DFT results

## AlV2Te4 (Fd-3m)
r2SCAN+rVV10 results
energy above hull: 26 meV/atom
cohesive energy: 3.93 eV/atom
states at Fermi level: 0.29 per eV per atom
unenhanced Sommerfeld coefficient: 4.76 mJ/(mol K²)
density: 5.62 g/cm³
formation energy with spin-orbit coupling: -0.544 eV/atom

## MnPdCu6 (P-6m2)
DFT (r2SCAN) results
energy above hull: 97 meV/atom
cohesive energy: 3.88 eV/atom
states at Fermi level: 0.36 per eV per atom
unenhanced Sommerfeld coefficient: 6.80 mJ/(mol K²)
density: 9.10 g/cm³

## Ca4RuSn (C2/c)
DFT (r2SCAN) results
energy above hull: 90 meV/atom
cohesive energy: 3.27 eV/atom
states at Fermi level: 0.50 per eV per atom
unenhanced Sommerfeld coefficient: 7.14 mJ/(mol K²)
density: 3.59 g/cm³
formation energy with spin-orbit coupling: -0.293 eV/atom

## W4Mo (P-1)
PBEsol+DMFT results
electronic heat capacity coefficient γ: 5.345 mJ/(mol K²)

## Zr2WGe2 (P4/mbm)
DFT (r2SCAN) results
energy above hull: 56 meV/atom
cohesive energy: 6.06 eV/atom
states at Fermi level: 0.27 per eV per atom
unenhanced Sommerfeld coefficient: 3.20 mJ/(mol K²)
density: 9.56 g/cm³
formation energy with spin-orbit coupling: -0.641 eV/atom

## ilmenite NaNbO3
r2SCAN, harmonic results
ratio of the lowest phonon gap's upper edge to its lower (1 if there is no gap) by r2SCAN: 1
zero-point energy by r2SCAN: 66.2 meV per atom
vibrational entropy at 298 K by r2SCAN: 98.5 J/(mol K)
experiment: NaNbO3 (rhombic, Pbcm): standard entropy = 117 J/(mol K) (298 K)

## wurtzite ZnSe, pressure: 4 GPa
PET-OMAD-S (machine-learned potential) results
entropy at 298.15 K: 71.04 J/(mol K)
experiment: ZnSe (cubic, F-43m) at ambient pressure: standard entropy = 71.1 J/(mol K) (298 K)

## Ag2CdSnSe2S2 (C2)
r2SCAN, harmonic results
ratio of the lowest phonon gap's upper edge to its lower (1 if there is no gap) by r2SCAN: 1.08
zero-point energy by r2SCAN: 26.5 meV per atom
vibrational entropy at 298 K by r2SCAN: 336.8 J/(mol K)

## KCdAu3(CN)6 (P312)
DFT (r2SCAN) results
vibrational entropy (50 K): 97 J/(mol K)
vibrational entropy (100 K): 206 J/(mol K)
vibrational entropy (200 K): 372 J/(mol K)
vibrational entropy (298 K): 495 J/(mol K)
vibrational entropy (600 K): 740 J/(mol K)
vibrational entropy (1000 K): 933 J/(mol K)

## Ba2MgRh4Sb3 (P-4m2)
DFT (r2SCAN) results
energy above hull: 79 meV/atom
cohesive energy: 4.25 eV/atom
states at Fermi level: 0.70 per eV per atom
unenhanced Sommerfeld coefficient: 16.6 mJ/(mol K²)
density: 7.85 g/cm³
formation energy with spin-orbit coupling: -0.732 eV/atom

## Ta6NbPd (Cmmm)
DFT (r2SCAN) results
energy above hull: 55 meV/atom
cohesive energy: 7.34 eV/atom
states at Fermi level: 0.82 per eV per atom
unenhanced Sommerfeld coefficient: 15.44 mJ/(mol K²)
density: 15.26 g/cm³
formation energy with spin-orbit coupling: -0.056 eV/atom

## SrC2 (R-3m)
r2SCAN, harmonic, at constant volume results
harmonic heat capacity at 298 K by r2SCAN: 60.9 J/(mol K)